Simulation summary

## C40 TiSi2 (space group P6222)
r2SCAN meta-GGA results
direction-averaged coefficient of linear thermal expansion (CLTE) at 300 K: 9.6 ppm/°C
average linear CTE (300–1000 K): 10.7 ppm/°C
direction-averaged linear thermal expansivity at 300 K from a full quasi-harmonic calculation: 10.0 ppm/°C
electronic thermal expansion coefficient α_el: 0.1 ppm/°C
mode-averaged Grüneisen parameter ⟨γ⟩ at T = 300 K: 1.63
(∂P/∂T)_V at 300 K: 4.2 MPa/K
measured: TiSi2 (Fddd): linear thermal expansion coefficient 12.5 10⁻⁶/K

## AgAu2Zn8 (space group Immm, no. 71)
r2SCAN meta-GGA results
interband ε_2 at 0.5 eV: 83
interband ε_2 at 0.75 eV: 47
interband ε_2 at 1 eV: 40
interband ε_2 at 1.25 eV: 50
interband ε_2 at 1.5 eV: 38
interband ε_2 at 2 eV: 18